DFT results

Formula, Space group, Method, Hf 5d PDOS at EF (states/eV/Hf atom), Zn 3d PDOS at EF (states/eV/Zn atom), Ge 4s PDOS at EF (states/eV/Ge atom), Ge 4p PDOS at EF (states/eV/Ge atom)
orthorhombic HfZn₂Ge₂, Cmcm, r²SCAN, 0.34, 0.012, 0.043, 0.22